Calculated properties

crystal & space group & system & functional & result \\
\hline
In3SnBi4 & C2/m & - & r²SCAN+rVV10 & average Bader charge of In 0.15 e; average Bader charge of Sn -0.03 e; average Bader charge of Bi -0.11 e \\
MgZn2MoN4 & I-42m & - & DFT-r2SCAN & elastic stiffness C11 215 GPa; elastic stiffness C12 120 GPa; elastic stiffness C13 123 GPa; elastic stiffness C33 191 GPa; elastic stiffness C44 86.1 GPa; elastic stiffness C66 89.3 GPa \\
Rh$_4$Ni & I4/m, No. 87 & at 10 GPa & HSE03 & lowest zone-center optical phonon frequency (negative if imaginary) 156.1 1/cm \\
Ca$_8$N$_2$Bi$_2$TeSe & Amm2, No. 38 & - & r²SCAN0 & atomic volume 25.8 Å3/atom \\